| Compound | Space group | Theory | Remark | Result |
|---|---|---|---|---|
| Rb2TiVBr6 | P-3m1 | r2SCAN+U+rVV10 | - | unit cell volume (Z = 1) 304.7 Å³ |
| cubic NbW₂Mo | F4̄3m, #216 | r2SCAN | - | volume of the conventional unit cell (Z = 4) 260.0 Å³ |
| RuNbO4 | Cmmm | PBE | - | conventional cell volume 137.5 Å³; number of atoms in the cell 12; volume per atom 11.46 Å³ |
| orthorhombic SnSTe | I2₁2₁2₁, #24 | r2SCANh | - | unit cell volume (Z = 4) 420.2 Å³; volume per atom 35.02 Å³ |
| tetragonal K₇Mg₃Os₂Nb₂O₁₂F₉ | P4/nmm, #129 | r2SCAN+rVV10 | - | unit-cell volume 861.7 Å³; number of formula units Z 2; volume per atom 12.31 Å³ |
| rhombohedral GeS (germanium(II) sulfide) | R3m, #160 | PBE | - | unit cell volume (hexagonal axes, Z = 3) 126.3 Å³ |
| orthorhombic SrCaAu₂As₂ | Imm2, #44 | optPBE-vdW | - | unit cell volume 584.8 Å³; number of formula units Z 4 |
| In3Ge(PF6)3ClF | P1 | r2SCAN | - | volume of the conventional unit cell 455.0 Å³; number of atoms in the cell 27 |
| AuIn | Pnma | HSE06 | - | volume of the unit cell (Z = 4) 169.7 Å³ |
| tetragonal YNi₂B₂C (yttrium nickel borocarbide) | I4/mmm, #139 | HSE06 | - | conventional cell volume 127.5 Å³; number of atoms in the cell 12 |
| tetragonal NaSrMgBiTe | P4/nmm, #129 | vdW-DF3-opt2 | - | cell volume (10 atoms) 316.7 Å³ |
| orthorhombic Ca₂ZnO₃ | Immm, #71 | rigid-ion Morse (force field) | - | unit cell volume 146.2 Å³; number of formula units Z 2; volume per atom 12.18 Å³ |
| tetragonal EuZn₇Ni₈(CN)₃₂ | I4̄2m, #121 | r2SCAN | - | volume of the conventional unit cell (160 atoms) 2933 Å³ |
| trigonal V₃W₂Cr₄ | P3̄m1, #164 | r2SCAN | - | volume of the conventional unit cell (Z = 1) 116.5 Å³; volume per atom 12.95 Å³ |
| InPS3 | Immm | PBE | doubtful | cell volume (Z = 4) 523.7 Å³ |
| orthorhombic GeSi₃ | Pmma, #51 | SevenNet-l3i5 (machine-learned potential) | - | unit cell volume 169.8 Å³; number of atoms in the cell 8 |
| orthorhombic La₃Ag₁₁ | Immm, #71 | r2SCAN | - | cell volume (Z = 2) 619.6 Å³ |
| tetragonal PtAgRu₆ | P4/mmm, #123 | SevenNet-0 (machine-learned potential) | - | unit cell volume 117.2 Å³; number of formula units Z 1; volume per atom 14.66 Å³ |
| monoclinic Y₂Au₂Zn₃ | C2/m, #12 | HSE06 | - | cell volume 278.7 Å³; number of atoms in the cell 14 |
| trigonal In₂Se (diindium selenide) | P3̄m1, #164 | MACE-MPA-0 (machine-learned potential) | - | cell volume V 85.84 Å³; number of atoms in the cell 3; volume per atom 28.61 Å³ |
| rock-salt boron monophosphide | - | PBE | - | unit cell volume 80.82 Å³; number of atoms in the cell 8; volume per atom 10.10 Å³ |
| monoclinic LiBiO₂(OH)₂ | C2/m, #12 | r2SCAN+rVV10 | - | cell volume V (16 atoms) 164.5 Å³; volume per atom 10.28 Å³ |
| orthorhombic S (sulphur) | Cmcm, #63 | rVV10 | - | unit cell volume 193.1 Å³; number of atoms in the cell 8 |
| frankdicksonite (barium difluoride) | - | PET-OMAD-S (machine-learned potential) | - | conventional cell volume 233.4 Å³; number of atoms in the cell 12; volume per atom 19.45 Å³ |